| crystal | symmetry | system | theory | remark | result |
|---|---|---|---|---|---|
| SnLa6Sb2Te3 | C2/m, no. 12 | - | r2SCAN+rVV10 | - | centre of gravity of the occupied Te 5s states with respect to the Fermi energy -11.97 eV; number of electrons in occupied 5p states per Te atom 4.4; centre of gravity of the occupied Te 5p states with respect to the Fermi energy -3.74 eV |
| Fe5PtPd3Ni | P4mm | (110) surface, 5.6 Å film | r2SCAN | - | average distance from each atom to its closest neighbor 2.550 angstrom; height difference between the highest and lowest nuclei in the film 3.906 angstrom; shortest interatomic contact 2.385 angstrom |
| Y2IrPdAl4 | Amm2 | - | r2SCAN | - | yttrium 4d density of states at the Fermi energy per eV per yttrium atom 0.91; iridium 5d density of states at the Fermi energy per eV per iridium atom 0.38; palladium 4d density of states at the Fermi energy per eV per palladium atom 0.16; aluminum 3p density of states at the Fermi energy per eV per aluminum atom 0.43 |
| Ba3In4Al2 | C2/m | - | r2SCAN | - | perceptual lightness L* 65; a* -5; b* coordinate in CIELAB colour space -14; CIE 1976 a,b chroma 15 |
| β-VAgO3 | Cm, no. 8 | - | r2SCAN | - | conduction-band effective mass 4.00 m_e |
| non-crystalline Hf29.1La5.1O65.8 | - | - | r2SCAN+rVV10 | a learned potential made the glass | density 8.94 g cm⁻³ |
| Li2PdSe2 | Cmc21 | - | r2SCAN shifted to the HSE06 gap | - | refractive index for 589 nm light polarised parallel to the a-axis 4.27; b-axis refractive index at 589 nm 2.82; refractive index n in the crystallographic c direction at λ = 589 nm 4.07 |
| La2RuAuN | P4/mmm | - | r2SCAN | metallic, and in good metals electrons carry most of the heat | K/G 2.68; vl 4.24 km s⁻¹; transverse sound velocity 2.12 km s⁻¹; Debye-averaged speed of sound 2.37 km s⁻¹; Debye temperature (ΘD) 255 K; κph,min 0.61 W/m·K |